First-principles data

C₁₂H₃₃F₁₂N₆NaO₁₂Si₂ (No. 2) by r2SCAN+rVV10 -> formation energy relative to the convex hull 88 meV/atom, cohesive energy of the solid 4.43 eV/atom, ρ_calc 1.97 g/cm³
C₁₄H₁₄BrNO (No. 2) by r2SCAN+rVV10 -> N quadrupolar coupling magnitude 1.10 MHz, highest NQR transition frequency for N 0.901 MHz, main component V_zz of the EFG tensor at Br -3.64 ×10²¹ V/m², EFG asymmetry parameter η at the Br site 0.94, Br quadrupolar coupling magnitude 27.2 MHz, highest NQR transition frequency for Br 15.4 MHz
PtCrTiO6 (P42nm) by r2SCAN -> magnetization M 0.22 μ_B/atom
TaNbRuPt (No. 47) by r2SCAN (remark: metallic, and in good metals electrons carry most of the heat) -> bulk/shear modulus ratio 2.67, speed of longitudinal sound waves 5.10 km s⁻¹, transverse wave speed c_T 2.55 km s⁻¹, average elastic wave velocity v_m 2.86 km s⁻¹, Debye temperature T_D 338 K, κ_ph,min 0.90 W/(m K)
Ca₂SnBi₆ (No. 12) by r2SCAN+rVV10 -> intensity reflection coefficient at 450 nm 64 %, intensity reflection coefficient at 550 nm 64 %, intensity reflection coefficient at 633 nm 65 %, intensity reflection coefficient at 650 nm 66 %
YZr₄O₉ (No. 1) by r2SCAN and PBEsol+U -> frequency of the highest polar LO mode 677 cm⁻¹
HfTe (No. 186) by MS-PBEl -> relative energy vs. the P-6m2 polymorph 531.6 meV/atom
YTa₃O₉ (No. 11) by r2SCAN -> shear modulus 93.0 GPa, modulus of elasticity in tension 231 GPa, negative ratio of transverse to axial strain 0.24, ρ_calc 8.01 g/cm³, bulk modulus B 149 GPa, universal elastic anisotropy index 0.83
ScCo₃B₂ (No. 191), +3% uniaxial strain along [11-20], other dimensions held by PBEsol -> softest optical mode frequency at q = 0 (negative if unstable) 147.5 cm⁻¹
LaOF(101) (P4/nmm) with a W(110) (Im-3m) overlayer by r2SCAN+rVV10 -> shortest nearest-neighbour distance across the interface 1.92 Å, interface dipole barrier 1.54 eV
C₁₄H₂₁NO₂S (No. 1) by r2SCAN+rVV10 -> effective hole mass at 20 degrees from the direction perpendicular to the a–c plane 11 m_0, hole effective mass at 13° from the c axis 31 m_0
Ta₂WMo (No. 225), neutral tungsten antisite on the molybdenum site (WMo), 32-atom cell, from the pure elements by rMS-RPBEl (remark: doubtful: it includes the strain energy of another functional's geometry) -> ΔE_f 0.17 eV
NpPuO₆Br₂ (No. 12) by r2SCAN -> formation enthalpy -2.18 eV/atom
ZrNi₂Al₅ (No. 139) by r2SCAN+rVV10 -> adhesion energy per unit area on Al(111) calculated with r2SCAN+rVV10 2.65 J/m^2
MgCdZn₂O₄ (No. 25) by r2SCAN (remark: doubtful) -> hole effective mass (harmonic mean over directions) 0.744 m_0
V6C3N (R3), on the lattice of Ta6C3N by r2SCAN+SOC -> average DOS within approximately ±0.2 eV of the Fermi level 0.831 states/eV per atom